Calculated properties

K8Sb2Te (space group Immm) by r2SCAN+rVV10 => EFG V_zz (Sb) -5.55 ×10²¹ V/m², η_Q(Sb) 0.11, Sb quadrupolar coupling magnitude 72.8 MHz, highest pure quadrupole resonance frequency of antimony 21.8 MHz, EFG V_zz (Te) 8.97 ×10²¹ V/m², η_Q(Te) 0.28
Fr2I6LiPm (space group Fm-3m) by HSE06 (remark: 4f levels left out) => calculated direct band gap 3.91 eV, calculated E_g (with SOC) 3.67 eV, calculated minimum direct band gap with spin-orbit coupling 3.67 eV
MoSe3TeZr (space group P3m1) by GW (G0W0@PBE) => calculated energy gap 0.00 eV
MgRuBi (space group P4/nmm) by r²SCAN => Ru 4d orbital occupancy per atom 7.8, occupied Ru 4d band centre relative to E_F -2.08 eV, Bi 6s orbital occupancy per atom 1.8, occupied Bi 6s band centre relative to E_F -11.64 eV, Bi 6p orbital occupancy per atom 3.7, occupied Bi 6p band centre relative to E_F -3.58 eV
Al4BeS7 (space group C2), temperature: 300 by Boltzmann equation in PET-MAD, on a structure that the potential relaxed and DFT didn't => average κ_L at 300 K (MLIP, BTE) 17.51 W/(m K), lattice thermal conductivity along the most conductive direction at 300 K from the Boltzmann transport equation with a machine-learned potential 19.11 W/(m K), Boltzmann-transport lattice thermal conductivity κ_l along the poorest-conducting direction at 300 K from a machine-learned force field 15.69 W/(m K), highest-to-lowest directional ratio of lattice thermal conductivity κ_l at 300 K obtained by solving the BTE with a machine learning potential (MLP) 1.22, mean lattice contribution to the thermal conductivity at 300 K with all elements monoisotopic (Boltzmann equation, machine-learnt potential) 17.67 W/(m K), avg. phonon linewidth/frequency (300 K, BTE, ML potential) 0.60 %
Cu2O2Sr (space group I4_1/amd) by r²SCAN => enthalpy of formation -1.55 eV per atom
C11H8Cl2N2O2 (space group P-1) by r2SCAN + spin-orbit coupling => spin splitting of the valence band 0.00 meV, k-linear spin-splitting coefficient of the valence band 0.00 eV Å, spin splitting of the conduction band 0.00 meV, CB spin-splitting coefficient α 0.00 eV Å
Cs3F7Tc (space group P4/mbm) by r²SCAN => depth of the other spin channel's band edge below the valence band maximum 0.66 eV, width of the fully spin-polarized energy window above the CBM 1.47 eV